{"formula": "La3VO6 (lanthanum vanadium oxide)", "sg": "Cmc21", "xc": "r2SCAN+U", "unit-cell volume [Å³]": 640.4, "number of atoms in the cell": 40}
{"formula": "ZrTaPt4", "sg": "C2/m", "xc": "r2SCAN", "unit-cell volume (12 atoms) [Å³]": 201.7}
{"formula": "Na3N (sodium nitride)", "sg": "Pnma", "xc": "r2SCAN", "unit-cell volume [Å³]": 284.6, "number of formula units Z": 4}
{"formula": "TlPd2TiO5 (thallium palladium titanium oxide)", "sg": "P21/c", "xc": "r2SCAN", "unit-cell volume [Å³]": 460.8, "number of atoms in the cell": 36}
{"formula": "intermetallic Zr2Sn", "sg": "I4/mmm", "xc": "PET-MAD-S 1.6 (machine-learned potential)", "unit-cell volume (Z = 2) [Å³]": 135.1}
{"formula": "intermetallic La2CoGa10", "sg": "I4/mmm", "xc": "r2SCAN", "unit-cell volume (Z = 2) [Å³]": 489.9}
{"formula": "Rb2SnCl2F2", "sg": "Pnma", "xc": "r2SCAN+rVV10", "unit-cell volume [Å³]": 742.0, "number of atoms in the cell": 28}
{"formula": "ScAlN2 (scandium aluminum nitride)", "sg": "C2/m", "xc": "PBE", "unit-cell volume [Å³]": 241.1, "number of atoms in the cell": 24}
{"formula": "CsAlH4", "sg": "I-4m2", "xc": "PET-MAD-S 1.6 (machine-learned potential)", "unit-cell volume (12 atoms) [Å³]": 237.8}
{"formula": "CaCo2Si2 (calcium cobalt silicide)", "sg": "I4/mmm", "xc": "r2SCAN", "unit-cell volume (Z = 2) [Å³]": 147.8}
{"formula": "Sc3Ru2Pt", "sg": "P4/mmm", "xc": "HSE06", "unit-cell volume [Å³]": 99.65, "number of formula units Z": 1}
{"formula": "intermetallic Ta4V4AlSn3", "sg": "P2/m", "xc": "r2SCAN+D3(BJ)", "unit-cell volume [Å³]": 199.5, "number of atoms in the cell": 12}
{"formula": "Ca2Pt3Ga", "sg": "R-3m", "xc": "r2SCAN", "unit-cell volume (hexagonal axes) [Å³]": 333.0, "number of atoms in the cell": 18}
{"formula": "La2Ag3Ni3Al4", "sg": "Amm2", "xc": "PBE", "unit-cell volume (Z = 2) [Å³]": 441.1}
{"formula": "HfF4", "sg": "R3m", "xc": "r2SCAN+rVV10", "unit-cell volume (hexagonal axes) [Å³]": 184.2, "number of formula units Z": 3}
{"formula": "Y2Sc5GaN8", "sg": "C222", "xc": "optB86b-vdW", "unit-cell volume (32 atoms) [Å³]": 385.4, "volume per atom [Å³]": 12.04}